Computed values

DFT-r2SCAN predicts that Ti₄Hf₂Ir₄Co₂Al₃Ga [Fmm2] has a density of states within about 0.4 eV of the Fermi level of 0.660 states/eV per atom and an energy of mixing from Ti2HfIr2CoAl2 and Ti2HfIr2CoGa2 in the P-4m2 structure of 1.510 meV/atom.
DFT-PBEsol predicts that Zr₃TiSeTe₇ [P3m1] (remark: doubtful: the k-mesh, or the interpolation on it, may be too coarse) has a density of states within about 0.4 eV of the Fermi level of 0.450 states/eV per atom.
DFT (LDA) gives Rh₄AuMg₃ [I4₁/amd] (under an applied pressure of 2.5 GPa) a density of states within about 0.4 eV of the Fermi level of 0.857 states/eV per atom.
HISS+SOC gives TaN [P63/mmc] a density of states within about 0.4 eV of the Fermi level of 0.174 states/eV per atom.